Computed values

r²SCAN gives Ba$_{3}$Fe$_{2}$O$_{5}$Te in No. 123 (temp. 300 K) a Λ$_{median}$ of heat-carrying phonons of 12 nm, a median heat-carrier speed of 2.5 km/s and a median τ$_{ph}$ (heat carriers) of 6.2 ps.
r2SCAN + spin-orbit coupling predicts that tantalum nickel sulfide (Ta$_{2}$NiS$_{5}$) in No. 63 (remark: The undoped crystal's own electrons and holes change the coefficient by 10 μV/K or more up to 10²⁰ per cm³ at 300 K, up to 10²⁰ at 600 K and up to 10²¹ at 900 K, and the second set's often at heavier doping and lower temperature too. Those values, of which some even have their sign reversed, hang on the gap, and on giving electrons and holes the same relaxation time. r2SCAN usually makes a gap too narrow. HSE06 gives these bands a gap of 0.46 eV) has an electrical conductivity per relaxation time σ/τ of the undoped material at 300 K of 5.6 ×10¹⁸ per Ω m s, an electrical conductivity per relaxation time σ/τ of the undoped material at 600 K of 12 ×10¹⁸ per Ω m s and an electrical conductivity per relaxation time σ/τ of the undoped material at 900 K of 16 ×10¹⁸ per Ω m s.
r²SCAN gives Na3Au3H4F2 in Cm a wavenumber of the lowest-lying optical phonon at the Brillouin zone centre (negative if imaginary) of 20.18 cm-1, a mean high-frequency relative permittivity of 4.486 and a long-wavelength refractive index n$_{∞}$ averaged over polarisation directions of 2.118.
PBEsol predicts that Ag$_{8}$SF$_{6}$ in No. 148 (remark: without LO-TO splitting) has a highest phonon wavenumber at q = 0 (without LO–TO splitting) of 368 cm-1.
Experiment gives Al2O3 (alumina) a thermal conductivity of 36 W/(m K) (ceramic, 300 K). Boltzmann equation in PET-MAD, on a structure that the potential relaxed and DFT didn't predicts that Al2O3 in C2/m (temperature: 300, grain: 20) has a mean LTC at 300 K (phonon Boltzmann equation, machine-learned force field) of 36.18 W/(m K), a lattice contribution to the thermal conductivity at 300 K, maximum over all directions (Boltzmann transport, machine-learnt potential) of 45.55 W/(m K), a MLIP-BTE phonon thermal conductivity at 300 K, minimised over all directions of 25.62 W/(m K), a lattice thermal conductivity anisotropy ratio κ$_{max}$/κ$_{min}$ at 300 K (BTE, machine-learned potential) of 1.78, an orientation-averaged phonon thermal conductivity at 300 K excluding phonon-isotope scattering (BTE with MLIP force constants) of 36.25 W/(m K) and a MLIP-BTE average phonon linewidth normalized by frequency at 300 K of 0.73 %.
HSE06 gives ZrSiGe2O8 in Immm (at 5 GPa) a wavenumber of the lowest-lying optical phonon at the Brillouin zone centre (negative if imaginary) of -166.7 cm-1.
r2SCAN+rVV10 gives the (14$\bar{5}$0) face of caesium hexafluorobromate (CsBrF$_{6}$) in No. 148 a γ$_{surf}$ of 0.18 J m-2.
r2SCAN+rVV10 predicts that C$_{11}$H$_{10}$N$_{2}$O in No. 9 has a conduction-band density-of-states effective mass of 7.7 m_0, a N$_{c}$ at 300 K of 5.3e+20 per cm³, an energy of the next conduction band above the lowest one of 0.03 eV, an effective mass of holes of 8.4 m_0, a m*$_{DOS}$,h of 8.6 m_0 and an effective DOS N$_{v}$ (T = 300 K) of 6.3e+20 per cm³.
r2SCAN+rVV10 predicts that Y(0001) on Pd2Si(11−21) (Fe2P structure) (remark: this method failed its lab check) has an ideal work of separation of 3.28 J m-2, a work of adhesion W$_{ad}$ (at most 2γ_metal) of 2.42 J m-2 and a Young contact angle θ$_{Y}$ of 0 °.
r²SCAN gives KCuHgF6 in P312 an effective mass of conduction electrons within the a–b plane of 13 m_0 and a conduction-band effective mass along c of 22 m_0.
HSE06 gives Li at the Ga position (Li$_\text{Ga}$) in indium gallium zinc oxide (ZnInGaO$_{4}$) in No. 160 a transition level ε(2+/1+) measured from the VBM of 0.04 eV, a transition level ε(2+/1+) measured down from the CBM of 3.00 eV, a transition level ε(1+/0) measured from the VBM of 0.59 eV, a transition level ε(1+/0) measured down from the CBM of 2.45 eV, a transition level ε(0/1-) measured from the VBM of 0.85 eV and a transition level ε(0/1-) measured down from the CBM of 2.19 eV.
r2SCAN+rVV10 predicts that Sr3AgN in Pm-3m, No. 221 has a silver 4d occupation number per atom of 9.9, a barycentre of the filled part of the Ag 4d band referenced to the Fermi energy of -4.70 eV, a nitrogen 2p occupation number per atom of 4.9 and a barycentre of the filled part of the N 2p band referenced to the Fermi energy of -1.62 eV.